Task: estimate the PBEsol + SOC result for Ir7Sc4Si6 (Im-3m).
Answer: resistivity rise at 300 K 0.38 % per K, resistivity at 77 K 8.1 μΩ cm, resistivity of 8nm wire along best of three axes at 300 K 82 μΩ cm, current weighted mean free path at 300 K 4.1 nm, Drude lifetime at 300 K 13 fs and electronic thermal conductivity by Wiedemann Franz at 300 K 12 W/(m K)

Task: estimate the PBEsol + SOC result for MnP-type PtGe (Pnma).
Answer: resistivity rise at 300 K 0.35 % per K, resistivity at 77 K 5.4 μΩ cm, resistivity of 8nm wire along best of three axes at 300 K 42 μΩ cm, current weighted mean free path at 300 K 7.9 nm, Drude lifetime at 300 K 11 fs and electronic thermal conductivity by Wiedemann Franz at 300 K 28 W/(m K)

Task: estimate the DFT-r2SCAN result for PdMgY (P-62m).
Answer: resistivity rise at 300 K 0.35 % per K, resistivity at 77 K 11 μΩ cm, resistivity of 8nm wire along best of three axes at 300 K 42 μΩ cm, current weighted mean free path at 300 K 4.1 nm, Drude lifetime at 300 K 7.7 fs and electronic thermal conductivity by Wiedemann Franz at 300 K 13 W/(m K)

Task: estimate the DFT-r2SCAN result for MoW2V (F-43m).
Answer: resistivity rise at 300 K 0.39 % per K, resistivity at 77 K 0.45 μΩ cm, resistivity of 8nm wire along best of three axes at 300 K 16 μΩ cm, current weighted mean free path at 300 K 21 nm, Drude lifetime at 300 K 22 fs and electronic thermal conductivity by Wiedemann Franz at 300 K 170 W/(m K)

Task: estimate the DFT-r2SCAN result for CuPt2Sr2 (Immm).
Answer: resistivity rise at 300 K 0.34 % per K, resistivity at 77 K 2.7 μΩ cm, resistivity of 8nm wire along best of three axes at 300 K 21 μΩ cm, current weighted mean free path at 300 K 17 nm, Drude lifetime at 300 K 22 fs and electronic thermal conductivity by Wiedemann Franz at 300 K 57 W/(m K)

Task: estimate the DFT-r2SCAN result for Ti3O2 (R-3c).
Answer: resistivity rise at 300 K 0.42 % per K, resistivity at 77 K 6.4 μΩ cm, resistivity of 8nm wire along best of three axes at 300 K 89 μΩ cm, current weighted mean free path at 300 K 5.8 nm, Drude lifetime at 300 K 22 fs and electronic thermal conductivity by Wiedemann Franz at 300 K 10 W/(m K)

Q: What does DFT-r2SCAN give for Ni2CaGe2 (I4/mmm)?
A: The resistivity rise at 300 K is 0.36 % per K, the resistivity at 77 K is 3.2 μΩ cm, the resistivity of 8nm wire along best of three axes at 300 K is 26 μΩ cm, the current weighted mean free path at 300 K is 6.1 nm, the Drude lifetime at 300 K is 9.5 fs and the electronic thermal conductivity by Wiedemann Franz at 300 K is 41 W/(m K).

Task: estimate the DFT-r2SCAN result for Zn3Y (Pnma).
Answer: resistivity rise at 300 K 0.35 % per K, resistivity at 77 K 6.6 μΩ cm, resistivity of 8nm wire along best of three axes at 300 K 45 μΩ cm, current weighted mean free path at 300 K 5.4 nm, Drude lifetime at 300 K 9.7 fs and electronic thermal conductivity by Wiedemann Franz at 300 K 20 W/(m K)

Q: What does PBEsol + SOC give for PtTe2 (platinum ditelluride) (P-3m1)?
A: The resistivity rise at 300 K is 0.35 % per K, the resistivity at 77 K is 3.9 μΩ cm, the resistivity of 8nm wire along best of three axes at 300 K is 41 μΩ cm, the current weighted mean free path at 300 K is 9.2 nm, the Drude lifetime at 300 K is 11 fs and the electronic thermal conductivity by Wiedemann Franz at 300 K is 35 W/(m K).

Task: estimate the DFT-r2SCAN result for Zr5CN4 (R-3m).
Answer: resistivity rise at 300 K 0.44 % per K, resistivity at 77 K 1.5 μΩ cm, resistivity of 8nm wire along best of three axes at 300 K 27 μΩ cm, current weighted mean free path at 300 K 5.4 nm, Drude lifetime at 300 K 5.5 fs and electronic thermal conductivity by Wiedemann Franz at 300 K 42 W/(m K)

Q: What does DFT-r2SCAN give for rock-salt ScAs (Fm-3m)?
A: The resistivity rise at 300 K is 0.39 % per K, the resistivity at 77 K is 1.8 μΩ cm, the resistivity of 8nm wire along best of three axes at 300 K is 68 μΩ cm, the current weighted mean free path at 300 K is 30 nm, the Drude lifetime at 300 K is 40 fs and the electronic thermal conductivity by Wiedemann Franz at 300 K is 41 W/(m K).

Task: estimate the DFT-r2SCAN result for AuTi3C (Pm-3m).
Answer: resistivity rise at 300 K 0.41 % per K, resistivity at 77 K 3.2 μΩ cm, resistivity of 8nm wire along best of three axes at 300 K 39 μΩ cm, current weighted mean free path at 300 K 9.4 nm, Drude lifetime at 300 K 22 fs and electronic thermal conductivity by Wiedemann Franz at 300 K 26 W/(m K)

Q: What does DFT-r2SCAN give for Al4Pt3IrSr2 (P-4m2)?
A: The resistivity rise at 300 K is 0.36 % per K, the resistivity at 77 K is 4.0 μΩ cm, the resistivity of 8nm wire along best of three axes at 300 K is 35 μΩ cm, the current weighted mean free path at 300 K is 8.3 nm, the Drude lifetime at 300 K is 13 fs and the electronic thermal conductivity by Wiedemann Franz at 300 K is 31 W/(m K).

Task: estimate the PBEsol + SOC result for Au4PdLa (P-6m2).
Answer: resistivity rise at 300 K 0.34 % per K, resistivity at 77 K 6.6 μΩ cm, resistivity of 8nm wire along best of three axes at 300 K 29 μΩ cm, current weighted mean free path at 300 K 6.4 nm, Drude lifetime at 300 K 11 fs and electronic thermal conductivity by Wiedemann Franz at 300 K 25 W/(m K)

Q: What does PBEsol + SOC give for Hg2Th (P63/mmc)?
A: The resistivity rise at 300 K is 0.34 % per K, the resistivity at 77 K is 16 μΩ cm, the resistivity of 8nm wire along best of three axes at 300 K is 110 μΩ cm, the current weighted mean free path at 300 K is 8.5 nm, the Drude lifetime at 300 K is 16 fs and the electronic thermal conductivity by Wiedemann Franz at 300 K is 9.9 W/(m K).

Q: What does DFT-r2SCAN give for LaZn2Al2 (I4/mmm)?
A: The resistivity rise at 300 K is 0.37 % per K, the resistivity at 77 K is 2.1 μΩ cm, the resistivity of 8nm wire along best of three axes at 300 K is 33 μΩ cm, the current weighted mean free path at 300 K is 13 nm, the Drude lifetime at 300 K is 15 fs and the electronic thermal conductivity by Wiedemann Franz at 300 K is 53 W/(m K).

Q: What does DFT-r2SCAN give for SnPdHo (Pnma)?
A: The resistivity rise at 300 K is 0.34 % per K, the resistivity at 77 K is 7.8 μΩ cm, the resistivity of 8nm wire along best of three axes at 300 K is 44 μΩ cm, the current weighted mean free path at 300 K is 5.9 nm, the Drude lifetime at 300 K is 8.9 fs and the electronic thermal conductivity by Wiedemann Franz at 300 K is 20 W/(m K).

Q: What does DFT-r2SCAN give for Heusler GaTiNi2 (Fm-3m)?
A: The resistivity rise at 300 K is 0.35 % per K, the resistivity at 77 K is 13 μΩ cm, the resistivity of 8nm wire along best of three axes at 300 K is 74 μΩ cm, the current weighted mean free path at 300 K is 1.7 nm, the Drude lifetime at 300 K is 4.7 fs and the electronic thermal conductivity by Wiedemann Franz at 300 K is 11 W/(m K).